First-principles data

AgBa2As in Fm-3m
functional: r²SCAN+rVV10
magnetic moment: 0.00 μB per formula unit

Cd3SeS2 in P-3m1
functional: r²SCAN+rVV10
magnetic moment: 0.00 μB per formula unit

Co6MgP4 in P-6m2
functional: GGA-PBE
magnetic moment: 0.00 μB per formula unit

Li3AuCl4 in P-1
functional: r²SCAN
magnetic moment: 0.00 μB per formula unit

C14H12CoN2O10 in P-1
functional: HSE
magnetic moment: 3.00 μB per formula unit

NiAs-type FeSb in P6_3/mmc
functional: r²SCAN
magnetic moment: 0.00 μB per formula unit

WTiS2Te2 in P-6m2
functional: DFT-LDA
magnetic moment: 0.00 μB per formula unit

ReHCl6 in P-1
functional: r²SCAN+rVV10
magnetic moment: 0.00 μB per formula unit